Crystal & Space group & Theory & Result \\
\hline
Zn4Se3O & P-43m, no. 215 & SevenNet-l3i5 (machine-learned potential) & volume of the unit cell 163.5 Å³; number of formula units Z 1 \\
Bi2SrBaNa2 & P-4m2, no. 115 & N12 & volume of the unit cell 245.6 Å³; number of formula units Z 1 \\
Zn4Mg3Se7 & R3m, no. 160 & PET-OMat-S (machine-learned potential) & volume of the unit cell (hexagonal axes, 42 atoms) 1051 Å³ \\
Ag3Si2 & R-3m, no. 166 & AM05 & volume of the unit cell (hexagonal axes) 236.4 Å³; number of atoms in the cell 15; volume per atom 15.76 Å³ \\